Computed values

Q: What does r2SCAN give for La3Sc7Ir4 (space group C2/m)?
A: The average volume per atom is 23.2 Å^3/atom.

Task: estimate the r2SCAN result for Cd2OSe (space group Cmc21).
Answer: density of states at the Fermi energy 0.007 per eV per atom

Q: What does G0W0+BSE give for hafnium aluminum fluoride (HfAl2F8) (space group C2/m) (-2% equibiaxial strain in (010))?
A: The E_b (lowest direct exciton) is 1.510 eV, the E_X (lowest bright state) is 5.139 eV and the refractive index at λ = 589 nm from the Bethe–Salpeter equation is 1.567.

Q: What does HSE06 give for aluminum vanadium sulfide (Al2VS4) (space group P-3m1)?
A: The computed minimum direct band gap is 1.96 eV.

Task: estimate the r2SCAN result for the Y-Rh-Ir compound Y3Rh2Ir (space group P4/mmm).
Answer: magnetization M 0.03 μ_B/atom

Task: estimate the r2SCAN result for the Ni-Au-Al compound Ni2AuAl (space group P4/mmm).
Answer: real part of the dielectric function at 633 nm -8.9 and ε_2 at 633 nm 15

Task: estimate the HSE06 result for Ti2Al3 (space group P4/m).
Answer: ΔH_f -0.47 eV atom⁻¹

Q: What does r2SCAN give for the Sc-Ti-Ir compound Sc2TiIr3 (space group P4/mmm)?
A: The bare Drude plasma energy is 4.51 eV, the minimum unscreened ħω_p over polarizations is 3.01 eV, the lowest-energy plasmon is 13.27 eV, the −ε_1/ε_2 at 633 nm is 0.08, the solar-weighted absorptance of an optically thick sample is 43 % and the luminous transmittance T_lum for a 10 nm thin film is 25 %.

Q: What does r2SCAN give for BeGeAs2 (space group I-42d)?
A: The maximum Pockels coefficient r_max is 1.59 pm/V, the largest product of the cubed refractive index and the Pockels coefficient is 59.4 pm/V and the highest n³r normalized by the relative permittivity in the field direction is 4.85 pm/V.

Q: What does PBEsol give for iron gallium oxide (FeGaO4) (space group I41md) (+1.6% equibiaxial strain in (001))?
A: The electronic DOS in a window of about ±0.4 eV centered on the Fermi energy is 0.340 states/eV per atom, the highest spin magnetic moment among all atomic sites is 2.018 μ_B, the strain energy per atom is 5.131 meV per atom and the average in-plane stress (tensile positive) is 5.256 GPa.

Q: What does PBEsol give for BaMgZn2 (space group R3m) (+2% uniaxial strain along [0001], other dimensions held)?
A: The electronic DOS in a window of about ±0.2 eV centered on the Fermi energy is 0.751 states/eV per atom, the mean magnitude of the group velocity on the Fermi surface is 3.977 10⁵ m/s, the strain energy per atom is 1.446 meV per atom and the uniaxial stress σ (positive in tension) is 0.836 GPa.

Q: What does r²SCAN+rVV10 give for TaVO5(100) with an aluminum phosphide (100) overlayer?
A: The shortest nearest-neighbor distance across the interface is 1.77 Å.

Q: What does r²SCAN+rVV10 with HSE06 band edges give for the beryllium oxide (0001)A/lanthanum gallate (110) interface?
A: The VBM of BeO relative to LaGaO3 is -3.48 eV and the CBM of BeO relative to LaGaO3 is 0.615 eV.

Q: What does r2SCAN give for strontium iron oxide (SrFeO4) (space group I41/a)?
A: The density ρ is 4.18 g cm⁻³ and the cohesive energy (E_coh) is 4.81 eV atom⁻¹.

Q: What does r2SCAN give for cesium cerium fluoride (CsCeF5) (space group Immm)?
A: The ΔH_f is -3.70 eV atom⁻¹.

Q: What does r2SCAN give for the Pd-Pt-Cu compound Pd6PtCu (space group P4/mmm)?
A: The ΔH_f is -0.03 eV atom⁻¹.

Task: estimate the r2SCAN result for vanadium tungsten silicide (V5W5Si6) (space group Cm).
Answer: shear modulus 140 GPa and Young's modulus 352 GPa

Task: estimate the r2SCAN result for the La-Au-Ga compound La3Au4Ga7 (space group C2/m).
Answer: imaginary part of the interband dielectric function at 3 eV 10 and imaginary part of the interband dielectric function at 5 eV 7.5

Q: What does r2SCAN give for rubidium silver oxide (Rb3AgO3) (space group P-1)?
A: The computed minimum direct band gap is 1.68 eV.

Q: What does r2SCAN give for Ba2ZrW2N6 (space group R-3m)?
A: The hole effective mass in the ab plane is 0.85 m_0 and the m*_h,∥c is 4.5 m_0.

Q: What does r2SCAN give for iron nickel platinum nitride (FeNi2PtN) (space group P4/mmm)?
A: The reflectivity (450 nm) is 50 %, the reflectivity (550 nm) is 54 %, the reflectivity (633 nm) is 54 % and the reflectivity (650 nm) is 55 %.

Task: estimate the r2SCAN result for the Hf-Zn compound Hf2Zn (space group I4/mmm).
Answer: intraband plasma frequency 4.33 eV, √⟨v_F²⟩ 4.58 ×10⁵ m/s, ρλ 12.7 ×10⁻¹⁶ Ω m², lowest plasma frequency ω_p 3.29 eV, maximum plasma frequency 4.77 eV and ρλ product along the best axis 10.6 ×10⁻¹⁶ Ω m²

Q: What does r²SCAN+rVV10 give for Ba4Sb2N (space group I4/mmm)?
A: The V_zz at the Sb nucleus is -4.87 ×10²¹ V/m², the (V_xx − V_yy)/V_zz at the Sb site is 0.00, the magnitude of e²qQ/h at the Sb site is 64.0 MHz, the highest ν_NQR(Sb) is 19.2 MHz, the V_zz at the N nucleus is -0.81 ×10²¹ V/m² and the (V_xx − V_yy)/V_zz at the N site is 0.00.

Q: What does r2SCAN give for LaP2 (space group P21/c)?
A: The single-crystal elastic constant C11 is 125 GPa, the single-crystal elastic constant C12 is 44.8 GPa, the single-crystal elastic constant C13 is 50.7 GPa, the single-crystal elastic constant C22 is 118 GPa, the single-crystal elastic constant C23 is 45.8 GPa and the single-crystal elastic constant C33 is 142 GPa.

Task: estimate the r2SCAN result for La4FeAl (space group P-1).
Answer: density of states at the Fermi energy 0.85 per eV per atom

Task: estimate the r²SCAN and r²SCAN+rVV10 result for Ag3NbTe2Se2 (space group Cmm2) (remark: signs depend on the cell's orientation).
Answer: electronic contribution to the Pockels coefficient r51 1.29 pm/V, electronic contribution to the Pockels coefficient r33 -1.05 pm/V, electronic contribution to the Pockels coefficient r13 1.21 pm/V, electronic contribution to the Pockels coefficient r23 -0.24 pm/V and electronic contribution to the Pockels coefficient r42 -0.25 pm/V

Q: What does r2SCAN give for NbSi2C3 (space group I-4m2)?
A: The ΔH_f is 0.00 eV atom⁻¹.

Task: estimate the HSE06 result for K4BeAs2 (space group R-3m).
Answer: computed energy band gap 1.61 eV

Q: What does r2SCAN give for Y2Fe3Si5 (space group P4/mnc)?
A: The 4d-projected electron count per Y site in the occupied bands is 2.4, the centroid of the occupied Y 4d PDOS (E_F = 0) is -3.07 eV, the 3d-projected electron count per Fe site in the occupied bands is 7.1, the centroid of the occupied Fe 3d PDOS (E_F = 0) is -1.92 eV, the 3p-projected electron count per Si site in the occupied bands is 2.8 and the centroid of the occupied Si 3p PDOS (E_F = 0) is -4.00 eV.

Q: What does r2SCAN give for the Ca-Y-Cu-Ag compound CaYCuAg (space group F-43m)?
A: The absorption cross section per particle volume (C_abs/V) for a small sphere immersed in water, 400 to 700 nm is 37 μm²/μm³ and the absorption cross section per particle volume (C_abs/V) for a small sphere immersed in water, 700 to 1350 nm is 8.3 μm²/μm³.

Task: estimate the r²SCAN+rVV10 shifted to the HSE06 gap result for RbHTe (space group Amm2).
Answer: computed energy difference ΔE (absorption onset minus band gap) 1.76 eV, direct optical absorption onset E_onset at 10 μm⁻¹ 2.94 eV, direct contribution to the absorption coefficient at 589 nm 0.47 per μm and maximum theoretical PV efficiency for a 0.5-micrometer-thick absorber (direct absorption only) 5.8 %

Q: What does r2SCAN give for the Nb-Pb compound Nb10Pb7 (space group P-31m)?
A: The average volume per atom is 21.2 Å^3/atom.